r²SCAN gives yttrium borate (R-3c, No. 167) a mean linear thermal expansion coefficient at 300 K within the full quasi-harmonic approximation (r2SCAN) of 2.4 ppm/°C, a percentage of the positive CTE contribution offset by negative-Grüneisen modes at 300 K (r2SCAN) of 44 % and a r2SCAN-calculated κph/CLTE at T = 300 K of 2.70 MW/m.